Simulation summary

Q: What does r2SCAN+rVV10 with HSE06 band edges give for orthorhombic SnS(100) grown on rock-salt MgO(100)?
A: The VBM of SnS relative to MgO is 1.79 eV and the CBM of SnS relative to MgO is -3.67 eV.